DFT results

DFT-r2SCAN gives KLiRu2O8 [C2/m] a net moment per formula unit of 2.00 μB.

DFT-r2SCAN gives GdAg4Cd [F-43m] a net moment per formula unit of 0.00 μB.

DFT (LDA) predicts that TiNbMn2 [P4/mmm] has a net moment per formula unit of 0.00 μB.

DFT-r2SCAN gives MnFe4Pt2Ni3 [Pm] (remark: another spin order may be lower) a net moment per formula unit of 18.50 μB.